Computed values

r²SCAN predicts that MnCuNaS2 (space group P4/nmm) has a formation energy of -0.85 eV per atom. r²SCAN+rVV10 predicts that ThRb2Cl6 (space group P-3m1) has a net magnetic moment of 0.00 μB per atom. r²SCAN+rVV10 predicts that Ba5Te3F4 (space group P4/mmm) has a density of 5.60 g/cm³, an energy above competing phases of 26 meV/atom and a cohesive energy of 5.01 eV/atom. r²SCAN+rVV10 predicts that tetragonal Ni2BaP4 has a spin polarisation of the current, negative for the minority spin of 0.0 %, a root-mean-square Fermi velocity of 4.97 10⁵ m/s, a lowest plasma frequency of any direction of 3.48 eV, a resistivity times mean free path of 19.4 10⁻¹⁶ Ω m², a resistivity times mean free path, along the best axis of 18.9 10⁻¹⁶ Ω m² and a resistivity times mean free path, along the worst axis of 20.4 10⁻¹⁶ Ω m². r²SCAN gives RuIrPtCu (space group P3m1) an elastic Debye temperature of 346.1 K. a calculation of the electrons' pair interaction (RPA screening on LDA's bands, with Morel-Anderson retardation) gives Ho2Ni3B6 (space group Cmmm) a Coulomb repulsion μ* for phonons of 25 meV of 0.14. r²SCAN gives Ti3Ba4SiO12 (space group R-3m) a net magnetic moment of 0.00 μB per atom. GGA-PBEsol gives Cu2AgGe (space group Fm-3m) a volume of 14.0 Å³ per atom. r²SCAN predicts that Sr3MgNb2O9 (strontium magnesium niobate) (space group P-3m1) has a net magnetic moment of 0.00 μB per atom. r²SCAN predicts that NiK3O4 (space group I-42m) has a volume of 18.4 Å³ per atom. r²SCAN predicts that MgWMoO7 (space group R3m) has a density of 3.29 g/cm³, an energy above competing phases of 55 meV/atom and a cohesive energy of 5.88 eV/atom. PBEsol with the coupling to phonons predicts that AlPtPd4I2 (space group I4/mmm) has a Sommerfeld coefficient γ of 6.92 mJ/(mol K²).